Ti5Ni6Al (Immm) by r2SCAN meta-GGA → density ρ 6.56 g/cm³
YV7S14 (P-3) by r2SCAN meta-GGA → density ρ 3.39 g/cm³, energy relative to competing phases 31 meV atom⁻¹, E_coh per atom 4.79 eV per atom